ZrGa2Al in P-3m1 by DFT (r2SCAN) => conventional cell volume 204.5 Å³, number of atoms in the cell 12, volume per atom 17.04 Å³
MgSc5Ni3Au3 in Imm2 by DFT (PBEsol) => unit cell volume 408.2 Å³, number of formula units Z 2